Calculations on ZrRh4Zn2Si [P4/mmm] with r2SCAN yield a Zr-4d N(E_F) per eV per Zr atom of 0.20, a Rh-4d N(E_F) per eV per Rh atom of 0.19, a Zn-3d N(E_F) per eV per Zn atom of 0.005 and a Si-3p N(E_F) per eV per Si atom of 0.13.

Calculations on Zr5Pt [P4/mmm] with r2SCAN yield a Zr-4d N(E_F) per eV per Zr atom of 1.06 and a Pt-5d N(E_F) per eV per Pt atom of 0.20.

Calculations on gamma′-trinickel aluminide [Pm-3m] with r2SCAN yield a Ni-3d N(E_F) per eV per Ni atom of 0.54 and an Al-3p N(E_F) per eV per Al atom of 0.12.

Calculations on Sc2NiRhIn4 [Amm2] with r2SCAN yield a Sc-3d N(E_F) per eV per Sc atom of 0.87, a Ni-3d N(E_F) per eV per Ni atom of 0.40, a Rh-4d N(E_F) per eV per Rh atom of 0.35, an In-5s N(E_F) per eV per In atom of 0.038 and an In-5p N(E_F) per eV per In atom of 0.35.

Calculations on CuNi3Pd2Te8 [R3m] with r2SCAN yield a Cu-3d N(E_F) per eV per Cu atom of 0.17, a Ni-3d N(E_F) per eV per Ni atom of 0.69, a Pd-4d N(E_F) per eV per Pd atom of 0.31, a Te-5s N(E_F) per eV per Te atom of 0.040 and a Te-5p N(E_F) per eV per Te atom of 0.54.

Calculations on La3AsS2 [Immm] with r²SCAN+rVV10 yield a La-5d N(E_F) per eV per La atom of 0.62, a La-4f N(E_F) per eV per La atom of 0.13, an As-4s N(E_F) per eV per As atom of 0.002, an As-4p N(E_F) per eV per As atom of 0.089 and a S-3p N(E_F) per eV per S atom of 0.050.

With r2SCAN, we obtain for V2Cu3Ga8 [I-43d] a V-3d N(E_F) per eV per V atom of 0.71, a Cu-3d N(E_F) per eV per Cu atom of 0.041, a Ga-4s N(E_F) per eV per Ga atom of 0.010 and a Ga-4p N(E_F) per eV per Ga atom of 0.13.

Calculations on YTa2N4 [Cmcm] with r2SCAN yield an Y-4d N(E_F) per eV per Y atom of 0.026, a Ta-5d N(E_F) per eV per Ta atom of 0.40 and a N-2p N(E_F) per eV per N atom of 0.062.

Calculations on NiPt3 [Cmmm] with r2SCAN yield a Ni-3d N(E_F) per eV per Ni atom of 0.76 and a Pt-5d N(E_F) per eV per Pt atom of 0.82.

Calculations on Hf3Au [Pm-3n] with r2SCAN yield a Hf-5d N(E_F) per eV per Hf atom of 0.87 and an Au-5d N(E_F) per eV per Au atom of 0.10.

With r2SCAN, we obtain for Sc4Ga2S [C2/m] a Sc-3d N(E_F) per eV per Sc atom of 1.04, a Ga-4s N(E_F) per eV per Ga atom of 0.012, a Ga-4p N(E_F) per eV per Ga atom of 0.27 and a S-3p N(E_F) per eV per S atom of 0.036.

Calculations on Sc4RhAg [F-43m] with r2SCAN yield a Sc-3d N(E_F) per eV per Sc atom of 0.99, a Rh-4d N(E_F) per eV per Rh atom of 0.19 and an Ag-4d N(E_F) per eV per Ag atom of 0.040.

With r2SCAN, we obtain for BaPt4Ga4 [P4_2/nmc] a Ba-5d N(E_F) per eV per Ba atom of 0.25, a Pt-5d N(E_F) per eV per Pt atom of 0.23, a Ga-4s N(E_F) per eV per Ga atom of 0.066 and a Ga-4p N(E_F) per eV per Ga atom of 0.36.

With r2SCAN, we obtain for AgMn2Se4 [P2/m] an Ag-4d N(E_F) per eV per Ag atom of 0.066, a Mn-3d N(E_F) per eV per Mn atom of 0.27 and a Se-4p N(E_F) per eV per Se atom of 0.36.

Calculations on Na3Sc3CrSe8 [R-3m] with r2SCAN yield a Sc-3d N(E_F) per eV per Sc atom of 0.053, a Cr-3d N(E_F) per eV per Cr atom of 0.42 and a Se-4p N(E_F) per eV per Se atom of 0.37.

Calculations on Y2ScTe [Amm2] with r²SCAN+rVV10 yield an Y-4d N(E_F) per eV per Y atom of 0.48, a Sc-3d N(E_F) per eV per Sc atom of 0.52, a Te-5s N(E_F) per eV per Te atom of 0.004 and a Te-5p N(E_F) per eV per Te atom of 0.023.

With r2SCAN, we obtain for Sr3Ag4Zn4 [Immm] a Sr-4d N(E_F) per eV per Sr atom of 0.70, an Ag-4d N(E_F) per eV per Ag atom of 0.034 and a Zn-3d N(E_F) per eV per Zn atom of 0.005.

Calculations on La2Zn4AlGe3 [P-4m2] with r2SCAN yield a La-5d N(E_F) per eV per La atom of 0.49, a La-4f N(E_F) per eV per La atom of 0.11, a Zn-3d N(E_F) per eV per Zn atom of 0.008, an Al-3p N(E_F) per eV per Al atom of 0.27, a Ge-4s N(E_F) per eV per Ge atom of 0.047 and a Ge-4p N(E_F) per eV per Ge atom of 0.12.

With r2SCAN, we obtain for NaAu4Ga2 [P21/c] an Au-5d N(E_F) per eV per Au atom of 0.063, a Ga-4s N(E_F) per eV per Ga atom of 0.081 and a Ga-4p N(E_F) per eV per Ga atom of 0.30.

With r²SCAN+U, we obtain for Mn4O7F [P2_1] a Mn-3d N(E_F) per eV per Mn atom of 0.12, an O-2p N(E_F) per eV per O atom of 0.052 and a F-2p N(E_F) per eV per F atom of 0.026.

Calculations on Zr6GaSb2 [P-62m] with r2SCAN yield a Zr-4d N(E_F) per eV per Zr atom of 0.40, a Ga-4s N(E_F) per eV per Ga atom of 0.006, a Ga-4p N(E_F) per eV per Ga atom of 0.051, a Sb-5s N(E_F) per eV per Sb atom of 0.001 and a Sb-5p N(E_F) per eV per Sb atom of 0.054.

Calculations on PrAu2Si2 [I4/mmm] with r2SCAN yield a Pr-5d N(E_F) per eV per Pr atom of 0.39, an Au-5d N(E_F) per eV per Au atom of 0.078 and a Si-3p N(E_F) per eV per Si atom of 0.22.

Calculations on Ca2CuSb2 [Cmc2_1] with r²SCAN+rVV10 yield a Ca-3d N(E_F) per eV per Ca atom of 0.25, a Cu-3d N(E_F) per eV per Cu atom of 0.33, a Sb-5s N(E_F) per eV per Sb atom of 0.011 and a Sb-5p N(E_F) per eV per Sb atom of 0.80.

Calculations on La3Pd3Cu2 [Cmcm] with r2SCAN yield a La-5d N(E_F) per eV per La atom of 0.87, a La-4f N(E_F) per eV per La atom of 0.066, a Pd-4d N(E_F) per eV per Pd atom of 0.13 and a Cu-3d N(E_F) per eV per Cu atom of 0.079.